DFT results

| crystal | space group | method | enthalpy of formation [eV/atom] | experiment |
|---|---|---|---|---|
| BaMnO₄ | #62 | DFT-r2SCAN | -2.21 | formation enthalpy -1225.9 kJ/mol, or -2.1176 eV/atom (single crystal, 298 K) |
| Ti₂TaN₃ | #71 | DFT-PBEsol | -1.67 | - |
| PdV | #221 | PET-OMat-S (machine-learned potential) | 0.03 | - |
| Rh₂P₂SeS | #4 | PET-OMAD-S+D3(BJ) (machine-learned potential) | -0.82 | - |